DFT (r2SCAN) gives BeAu2 [I4/mmm] a volume of the unit cell of 86.06 Å³ and a number of atoms in the cell of 6.
DFT-PBE predicts that ordered IrGe0.125Si0.875 [R3, rhombohedral] has a volume of the unit cell (hexagonal axes, 48 atoms) of 659.4 Å³.
DFT-PBEsol predicts that Co4 Ta1 V1 [F-43m, cubic] has a volume of the unit cell of 278.4 Å³, a number of atoms in the cell of 24 and a volume per atom of 11.60 Å³.
hybrid DFT (HSE06) predicts that Li2Nb2Se3Te [P3m1] has a volume of the unit cell of 151.7 Å³ and a number of atoms in the cell of 8.
DFT-PBEsol gives Al12 Cu1 Ni1 [R-3, rhombohedral] a volume of the unit cell (hexagonal axes, Z = 3) of 636.5 Å³.
DFT (r2SCAN) gives BaCuSi2O6 [P2/m] a volume of the unit cell (20 atoms) of 294.6 Å³.
Stillinger-Weber (force field) predicts that Hg3 S2 Se2 Zn1 [Pm, monoclinic] has a volume of the unit cell of 201.8 Å³ and a number of formula units Z of 1.
DFT (r2SCAN) predicts that Na2CoMnO4 [Imma] has a volume of the unit cell of 312.6 Å³ and a number of formula units Z of 4.
SevenNet-0 (machine-learned potential) gives Co1 F4 Ni1 [Cmmm, orthorhombic] a volume of the unit cell (Z = 2) of 141.2 Å³.
MS-B86bl gives Rh3 Y1 Zr2 [P4/mmm, tetragonal] a volume of the unit cell of 111.5 Å³, a number of formula units Z of 1 and a volume per atom of 18.59 Å³.
DFT (r2SCAN) predicts that Pt2GaCrO8 [Cmmm] has a volume of the unit cell (Z = 2) of 246.2 Å³ and a volume per atom of 10.26 Å³.
DFT-PBEsol gives Al2 In3 N1 Sb4 [R3m, rhombohedral] a volume of the unit cell (hexagonal axes, 30 atoms) of 845.6 Å³ and a volume per atom of 28.19 Å³.
DFT (r2SCAN) gives Ag2 Mg1 S4 Sn1 [I-42m, tetragonal] a volume of the unit cell (16 atoms) of 382.3 Å³ and a volume per atom of 23.89 Å³.
r²SCAN0 predicts that Cu1 Ga3 Sb2 Se2 [P-4m2, tetragonal] has a volume of the unit cell (8 atoms) of 199.7 Å³.
hybrid DFT (HSE06) gives Lu6 O2 Pb3 [I4/mmm, tetragonal] a volume of the unit cell (Z = 2) of 512.5 Å³ and a volume per atom of 23.30 Å³.
DFT-PBEsol predicts that rock-salt PbTe has a volume of the unit cell (Z = 4) of 265.8 Å³.
DFT (r2SCAN) predicts that Au1 S2 Tl1 [Imma, orthorhombic] has a volume of the unit cell (Z = 4) of 370.1 Å³.
DFT-PBE predicts that In2 Zn3 [R-3m, rhombohedral] has a volume of the unit cell (hexagonal axes, 15 atoms) of 324.3 Å³.
DFT (r2SCAN) predicts that CsKCdSiS4 [I-4] has a volume of the unit cell (16 atoms) of 449.6 Å³.
PET-OMat-S (machine-learned potential) gives Al3 B8 Mg1 [Fmmm, orthorhombic] a volume of the unit cell (96 atoms) of 836.7 Å³.
DFT (r2SCAN) predicts that Ba3 O2 P2 Te6 [P-3m1, trigonal] has a volume of the unit cell (13 atoms) of 454.7 Å³ and a volume per atom of 34.98 Å³.
PET-OMat-S (machine-learned potential) predicts that O6 Pb1 Sr1 Ti2 [P4mm, tetragonal] has a volume of the unit cell of 126.7 Å³ and a number of atoms in the cell of 10.
DFT (r2SCAN) gives Co1 P1 Te2 Zr2 [R-3m, rhombohedral] a volume of the unit cell (hexagonal axes, Z = 3) of 375.8 Å³ and a volume per atom of 20.88 Å³.
DFT-PBEsol gives Ga4InSb5 [Imm2] a volume of the unit cell of 593.9 Å³ and a number of atoms in the cell of 20.
DFT-PBEsol gives Sn2SSe [R-3m] a volume of the unit cell (hexagonal axes) of 298.2 Å³ and a number of formula units Z of 3.
DFT-PBE predicts that Fe5Sn2As [Pbam] has a volume of the unit cell of 230.6 Å³ and a number of atoms in the cell of 16.
DFT-PBE gives Cl1 F3 H2 In2 [Fmmm, orthorhombic] a volume of the unit cell (Z = 4) of 592.3 Å³.
DFT-PBEsol predicts that C4 Ca1 W4 [I4/m, tetragonal] has a volume of the unit cell (Z = 2) of 223.7 Å³.
DFT (r2SCAN) predicts that Ti6BeAs2 [P-62m] has a volume of the unit cell of 138.2 Å³, a number of atoms in the cell of 9 and a volume per atom of 15.36 Å³.
MEAM (force field) gives MnCoNi2 [Pmmm] a volume of the unit cell of 45.27 Å³, a number of formula units Z of 1 and a volume per atom of 11.32 Å³.
rev-vdW-DF2 predicts that Mo1 Se4 V1 [P-6m2, hexagonal] has a volume of the unit cell (Z = 1) of 121.6 Å³ and a volume per atom of 20.27 Å³.
DFT (r2SCAN) gives In1 Pd14 Te1 [P4/mmm, tetragonal] a volume of the unit cell of 248.8 Å³ and a number of formula units Z of 1.